* AgW2O2F9 (P2/c): r2SCAN+rVV10 energy above the ground-state hull 0.0 meV per atom, cohesive energy 4.99 eV atom⁻¹, mass density 6.10 g/cm^3, formation energy with SOC -2.581 eV atom⁻¹
* Hf2Pt2Co2ZnGa (P-4m2): optB88-vdW electronic DOS in a window of about ±0.2 eV centered on the Fermi energy 0.677 states/eV per atom, spin polarisation in the vicinity of the Fermi level -22.89 %, maximum local spin moment 0.914 μB
* Sc6FeCu5 (Immm): r2SCAN average net Bader charge per Sc atom 1.47 e, average net Bader charge per Fe atom -1.55 e, average net Bader charge per Cu atom -1.45 e
* Sr2Lu2O5 (P4/mmm): MACE-MPA-0 (machine-learned potential) enthalpy of formation -3.26 eV atom⁻¹
* NbMo2O6 (P42nm): r2SCAN+U valence-band hole effective mass within the ab plane 1.8 mₑ
* Cu2Co2PtNi (P4/mmm): PBEsol electronic DOS in a window of about ±0.2 eV centered on the Fermi energy 1.143 states/eV per atom, spin polarisation in the vicinity of the Fermi level -67.91 %, Hill-averaged shear modulus GH 95.51 GPa, Young's modulus E in the Hill approximation 249.0 GPa, elastic stiffness constant C11 370.8 GPa, elastic stiffness constant C12 116.6 GPa
* cubic FeCo (110)/cubic Ar (100): r2SCAN+rVV10 (remark: this method failed a lab check: work of separation) separation work 0.169 J/m²
* ThRu2Ge2 (I4/mmm): r2SCAN spectral reflectance R(λ) at 450 nm 41 %, spectral reflectance R(λ) at 550 nm 43 %, spectral reflectance R(λ) at 633 nm 45 %, spectral reflectance R(λ) at 650 nm 44 %
* arsenic triselenide (C2/m), missing selenium atom, Wyckoff 4i, x = 0.47, y = 0, z = 0.71, growth conditions giving the defect its lowest formation energy: r2SCAN+rVV10 with HSE06 band edges (remark: further charges may be stable) formation energy with the Fermi level at midgap 1.20 eV
* Ga3AlN2P2 (R3m): MS-B86bl electronic DOS in a window of about ±0.2 eV centered on the Fermi energy 0.064 states/eV per atom
* C40 tantalum disilicide(0001) surface (P6422): r2SCAN surface energy γ 2.51 J/m²
* TaRu2Zn (Fm-3m): r2SCAN imaginary part of the interband dielectric function at 0.5 eV 76, imaginary part of the interband dielectric function at 0.75 eV 7.5, imaginary part of the interband dielectric function at 1 eV 5.5, imaginary part of the interband dielectric function at 1.25 eV 7.9, imaginary part of the interband dielectric function at 1.5 eV 13, imaginary part of the interband dielectric function at 2 eV 22
* CsNaWF6 (P-31c): r2SCAN+U width of the fully spin-polarized energy window below the VBM 3.79 eV, conduction band edge splitting ΔEc between spin channels 0.95 eV
* alpha-cobalt pyrophosphate (P21/c): r2SCAN+U K0 131 GPa
* Ca2Pd6Si(0001) surface (R-3m), 5.0 Å thick layer: HSE06 electronic DOS in a window of about ±0.2 eV centered on the Fermi energy 0.211 states/eV per atom
* Np2Rh2In (P4/mbm): r2SCAN modulus of rigidity (G) 33.8 GPa, elastic modulus (E) 91.5 GPa, transverse contraction ratio 0.35, mass density 12.3 g/cm^3, bulk modulus 105 GPa, A^U 0.15